Calculated properties

Q: What does DFT (r2SCAN) give for Sc4CuAg (F-43m)?
A: The electron count per formula unit in the interstitial region is 0.66.